Computed values

Formula	Symmetry	Theory	Density-of-states mass md* for holes [m0]	Effective density of states for holes at T = 300 K [cm^-3]	VB1–VB2 splitting [eV]
PaS2Cl	Cmcm	r2SCAN+rVV10	0.61	1.2e+19	1.24
germanous oxide (GeO)	Pmn2₁, orthorhombic	r2SCAN+rVV10	0.85	2e+19	2.72
Sb4 Se3 Te3	Cm, monoclinic	r2SCAN+rVV10	0.23	2.9e+18	0.76
C₂₀H₁₂Cd₃N₁₄S₆	P1̄, triclinic	r2SCAN+rVV10	11	8.6e+20	0.01
Pb(SH)2	Pm	r2SCAN	0.52	9.4e+18	0.20
Ba1 Cl6 Sn2	C2/m, monoclinic	r2SCAN+rVV10	3.7	1.8e+20	0.03
C₄H₄CuN₂O₄Re	P2₁/c, monoclinic	r2SCAN+rVV10	7.6	5.2e+20	0.00
C10H8N2O6V2Zn	P-1	r2SCAN+rVV10	7.1	4.7e+20	0.10